First-principles data

## SrLa3MgAlO8 (Amm2)
r2SCAN meta-GGA results
remark: signs depend on the cell's orientation
Pockels tensor component r42 (electronic part): 0.46 pm/V
Pockels tensor component r33 (electronic part): -0.40 pm/V
Pockels tensor component r23 (electronic part): 0.49 pm/V
Pockels tensor component r13 (electronic part): 0.25 pm/V
Pockels tensor component r51 (electronic part): 0.24 pm/V

## AgPd(BF4)F2 (P1)
r2SCAN meta-GGA results
remark: signs depend on the cell's orientation
Pockels tensor component r22 (electronic part): -11.9 pm/V
Pockels tensor component r42 (electronic part): 9.03 pm/V
Pockels tensor component r12 (electronic part): 0.54 pm/V
Pockels tensor component r51 (electronic part): 5.42 pm/V
Pockels tensor component r11 (electronic part): 6.49 pm/V
Pockels tensor component r62 (electronic part): 4.96 pm/V

## Zn2GeSiP4 (No. 82)
r2SCAN meta-GGA results
remark: signs depend on the cell's orientation
Pockels tensor component r63 (electronic part): -2.70 pm/V
Pockels tensor component r41 (electronic part): -2.65 pm/V
Pockels tensor component r51 (electronic part): 0.28 pm/V
Pockels tensor component r13 (electronic part): 0.29 pm/V

## Mg3Si4O10(O2) (No. 9)
r2SCAN and r2SCAN+rVV10 results
remark: signs depend on the cell's orientation
Pockels tensor component r33 (electronic part): 0.01 pm/V
Pockels tensor component r62 (electronic part): 0.00 pm/V
Pockels tensor component r13 (electronic part): 0.00 pm/V
Pockels tensor component r23 (electronic part): 0.00 pm/V
Pockels tensor component r42 (electronic part): 0.00 pm/V
Pockels tensor component r51 (electronic part): 0.00 pm/V

## Na2PdSe2 (No. 36)
r2SCAN meta-GGA results
remark: signs depend on the cell's orientation
Pockels tensor component r51 (electronic part): -3.43 pm/V
Pockels tensor component r33 (electronic part): -1.16 pm/V
Pockels tensor component r13 (electronic part): -1.97 pm/V
Pockels tensor component r42 (electronic part): 0.66 pm/V
Pockels tensor component r23 (electronic part): 0.83 pm/V

## InAsS3 (Cmc21)
r2SCAN and r2SCAN+rVV10 results
remark: signs depend on the cell's orientation
Pockels tensor component r51 (electronic part): -1.54 pm/V
Pockels tensor component r33 (electronic part): 1.21 pm/V
Pockels tensor component r13 (electronic part): -1.21 pm/V
Pockels tensor component r23 (electronic part): 0.24 pm/V
Pockels tensor component r42 (electronic part): 0.17 pm/V

## LuTa7O19 (No. 188)
r2SCAN meta-GGA results
remark: signs depend on the cell's orientation
Pockels tensor component r22 (electronic part): 0.13 pm/V

## magnesium metavanadate (MgV2O6) (No. 38)
r2SCAN meta-GGA results
remark: signs depend on the cell's orientation
Pockels tensor component r51 (electronic part): 0.48 pm/V
Pockels tensor component r33 (electronic part): 0.44 pm/V
Pockels tensor component r42 (electronic part): 0.12 pm/V
Pockels tensor component r13 (electronic part): 0.31 pm/V
Pockels tensor component r23 (electronic part): 0.13 pm/V

## BaAu2GeSe3S (No. 1)
r2SCAN and r2SCAN+rVV10 results
remark: signs depend on the cell's orientation
Pockels tensor component r21 (electronic part): 2.39 pm/V
Pockels tensor component r31 (electronic part): -2.14 pm/V
Pockels tensor component r62 (electronic part): 2.04 pm/V
Pockels tensor component r53 (electronic part): -1.73 pm/V
Pockels tensor component r12 (electronic part): 0.79 pm/V
Pockels tensor component r61 (electronic part): 0.97 pm/V

## BaGeTeO6 (No. 188)
r2SCAN meta-GGA results
remark: signs depend on the cell's orientation
Pockels tensor component r22 (electronic part): 0.45 pm/V

## W2MoS6 (No. 187)
r2SCAN and r2SCAN+rVV10 results
remark: signs depend on the cell's orientation
Pockels tensor component r22 (electronic part): 0.29 pm/V

## Ag2BeSnSe4 (No. 82)
r2SCAN and r2SCAN+rVV10 results
remark: signs depend on the cell's orientation
Pockels tensor component r41 (electronic part): -4.13 pm/V
Pockels tensor component r63 (electronic part): -4.14 pm/V
Pockels tensor component r13 (electronic part): -4.18 pm/V
Pockels tensor component r51 (electronic part): -4.18 pm/V

## Sr2MgZrS5 (No. 36)
r2SCAN meta-GGA results
remark: signs depend on the cell's orientation
Pockels tensor component r51 (electronic part): 0.18 pm/V
Pockels tensor component r33 (electronic part): -0.21 pm/V
Pockels tensor component r23 (electronic part): -0.43 pm/V
Pockels tensor component r13 (electronic part): 0.15 pm/V
Pockels tensor component r42 (electronic part): -0.50 pm/V

## Na4Ga3Ge3O12Cl (P-43n)
r2SCAN meta-GGA results
remark: signs depend on the cell's orientation
Pockels tensor component r41 (electronic part): -0.75 pm/V

## Cs2LiAsO4 (No. 36)
r2SCAN meta-GGA results
remark: signs depend on the cell's orientation
Pockels tensor component r33 (electronic part): 0.83 pm/V
Pockels tensor component r13 (electronic part): -0.78 pm/V
Pockels tensor component r51 (electronic part): -0.79 pm/V
Pockels tensor component r42 (electronic part): 0.26 pm/V
Pockels tensor component r23 (electronic part): 0.26 pm/V

## calcium zinc oxysulfide (CaZnOS) (No. 186)
r2SCAN meta-GGA results
remark: signs depend on the cell's orientation
Pockels tensor component r33 (electronic part): 1.26 pm/V
Pockels tensor component r13 (electronic part): 0.17 pm/V
Pockels tensor component r51 (electronic part): 0.20 pm/V

## plumboselite (Pb3O2(SeO3)) (Cmc21)
r2SCAN and r2SCAN+rVV10 results
remark: signs depend on the cell's orientation
Pockels tensor component r33 (electronic part): -1.53 pm/V
Pockels tensor component r23 (electronic part): -0.38 pm/V
Pockels tensor component r42 (electronic part): -0.39 pm/V
Pockels tensor component r13 (electronic part): -0.53 pm/V
Pockels tensor component r51 (electronic part): -0.57 pm/V

## TaSb3O8 (No. 7)
r2SCAN meta-GGA results
remark: signs depend on the cell's orientation
Pockels tensor component r23 (electronic part): -0.38 pm/V
Pockels tensor component r13 (electronic part): -0.04 pm/V
Pockels tensor component r53 (electronic part): 0.27 pm/V
Pockels tensor component r42 (electronic part): -0.39 pm/V
Pockels tensor component r51 (electronic part): -0.03 pm/V
Pockels tensor component r62 (electronic part): 0.12 pm/V

## CdAsP (No. 24)
r2SCAN meta-GGA results
remark: signs depend on the cell's orientation
Pockels tensor component r63 (electronic part): 0.17 pm/V
Pockels tensor component r41 (electronic part): 0.19 pm/V
Pockels tensor component r52 (electronic part): 0.15 pm/V

## silver(III) oxide (Ag2O3) (No. 43)
r2SCAN meta-GGA results
remark: signs depend on the cell's orientation
Pockels tensor component r33 (electronic part): -5.56 pm/V
Pockels tensor component r51 (electronic part): -2.78 pm/V
Pockels tensor component r42 (electronic part): 1.44 pm/V
Pockels tensor component r23 (electronic part): 1.00 pm/V
Pockels tensor component r13 (electronic part): -1.73 pm/V

## MgTiIrAl (F-43m)
r2SCAN meta-GGA results
remark: signs depend on the cell's orientation
Pockels tensor component r41 (electronic part): -0.53 pm/V

## CaBi2SnO6 (No. 146)
r2SCAN meta-GGA results
remark: signs depend on the cell's orientation
Pockels tensor component r51 (electronic part): -1.12 pm/V
Pockels tensor component r13 (electronic part): -1.06 pm/V
Pockels tensor component r33 (electronic part): -0.75 pm/V
Pockels tensor component r22 (electronic part): -0.49 pm/V
Pockels tensor component r41 (electronic part): 0.00 pm/V
Pockels tensor component r11 (electronic part): -0.25 pm/V

## LiZn(CO3)(OH) (No. 31)
r2SCAN meta-GGA results
remark: signs depend on the cell's orientation
Pockels tensor component r33 (electronic part): -1.38 pm/V
Pockels tensor component r51 (electronic part): 0.04 pm/V
Pockels tensor component r42 (electronic part): 0.67 pm/V
Pockels tensor component r13 (electronic part): 0.05 pm/V
Pockels tensor component r23 (electronic part): 0.61 pm/V

## SrCa2WO6 (No. 146)
r2SCAN meta-GGA results
remark: signs depend on the cell's orientation
Pockels tensor component r33 (electronic part): -0.47 pm/V
Pockels tensor component r13 (electronic part): -0.16 pm/V
Pockels tensor component r51 (electronic part): -0.16 pm/V
Pockels tensor component r22 (electronic part): 0.56 pm/V
Pockels tensor component r11 (electronic part): 0.28 pm/V
Pockels tensor component r41 (electronic part): 0.00 pm/V